Calculated properties

[r²SCAN+rVV10] CsLiAlSb₂ (C2/m): minimum Al–Sb interatomic distance = 2.67 angstrom, minimum Li–Sb interatomic distance = 2.77 angstrom, first-neighbor distance r(Cs–Cs) = 3.81 angstrom
[r²SCAN+rVV10] ErBiSe₃ (P2₁/m): minimum Er–Se interatomic distance = 2.77 angstrom, minimum Bi–Se interatomic distance = 2.81 angstrom
[r²SCAN+U+rVV10] TiICl₂ (Amm2): minimum Ti–Cl interatomic distance = 2.42 angstrom, minimum Ti–I interatomic distance = 2.79 angstrom
[DFT (r2SCAN)] SrLa₈Co₂ (C2/m): minimum La–Co interatomic distance = 2.43 angstrom, minimum Sr–La interatomic distance = 3.54 angstrom
[DFT (r2SCAN)] Sc₂Rh₅AgB₂ (P4/mbm): minimum Rh–B interatomic distance = 2.16 angstrom, minimum Sc–B interatomic distance = 2.64 angstrom, minimum Rh–Ag interatomic distance = 2.69 angstrom
[r²SCAN+rVV10] BaInCl₃ (P2₁/m): minimum In–Cl interatomic distance = 3.00 angstrom, minimum Ba–Cl interatomic distance = 3.10 angstrom
[DFT (r2SCAN)] MnNi3Pt4 (Pmma): minimum Ni–Pt interatomic distance = 2.61 angstrom, minimum Mn–Pt interatomic distance = 2.66 angstrom
[DFT (r2SCAN)] LaRhAg (Pmma): first-neighbor distance r(Rh–Rh) = 2.65 angstrom, first-neighbor distance r(Ag–Ag) = 2.70 angstrom, minimum La–Rh interatomic distance = 3.00 angstrom